First-principles data

| formula | symmetry | case | theory | remark | result |
|---|---|---|---|---|---|
| trigonal BaBe<sub>2</sub>P<sub>2</sub> | P-3m1, #164 | - | PET-OMat-S (machine-learned potential) | - | bulk modulus 64 GPa |
| La3HfBi5 | P63/mcm | dilute Sn solute | r2SCAN+rVV10 | it replaces Bi; with a chemical potential of -0.48 eV for the replaced atom | impurity solution energy relative to its pure element -0.12 eV |